Computed values

formula	symmetry	system	method	median mean free path Λ of thermal energy carriers [nm]	median group velocity of heat-carrying phonons [km/s]	thermal-conductivity-weighted median phonon lifetime [ps]
2H-SnS2	P-3m1	at 300 K	r²SCAN+rVV10	64	3.1	17
Zn$_{2}$SnSiAs$_{4}$	I$\bar{4}$2m, #121	at a temperature of 300 K	r²SCAN	220	2.4	75
MnSbSe$_{4}$	P2/m, #10	at a temperature of 300 K	r²SCAN+rVV10	35	2.1	13
2H-WS2	P63/mmc	at 300 K	r²SCAN+rVV10	370	2.9	73
wurtzite-stannite Cu$_{2}$CdGeS$_{4}$	Pmn2$_{1}$, #31	at a temperature of 300 K	r²SCAN	130	2.2	44
pyrite-type RuS$_{2}$	-	at a temperature of 600 K	r²SCAN	43	4.1	9.7
IrIn$_{3}$ intermetallic	Pnma, #62	at a temperature of 600 K	r²SCAN	12	1.9	5.6
barium tungsten molybdenum oxide Ba$_{2}$WMoO$_{8}$	I$\bar{4}$, #82	at a temperature of 600 K	r²SCAN	9.0	2.0	3.6
K$_{2}$ZrGe$_{2}$O$_{7}$	C2/c, #15	at a temperature of 600 K	r²SCAN	3.3	2.6	1.4
magnesium aluminum sulfide MgAl$_{2}$S$_{4}$	Fd$\bar{3}$m, #227	at a temperature of 600 K	r²SCAN	30	4.1	5.7
wadsleyite (Mg$_{2}$SiO$_{4}$)	-	at a temperature of 300 K	r²SCAN	68	5.5	12
calcium tin sulfide CaSnS$_{2}$	P2$_{1}$/m, #11	at a temperature of 300 K	r²SCAN+rVV10	5.8	2.1	3.1
BaCa(HPO$_{4}$)$_{2}$	P2$_{1}$/c, #14	at a temperature of 300 K	r²SCAN	12	2.4	4.4
CaAl2Se4	Cccm	at 300 K	r²SCAN+rVV10	15	2.3	6.5
gold iridium sulfide AuIrS$_{2}$	P6$_{3}$/mmc, #194	at a temperature of 300 K	r²SCAN	140	2.4	81
CmHCl$_{2}$	R3m, #160	at a temperature of 300 K	r²SCAN+rVV10	48	2.4	15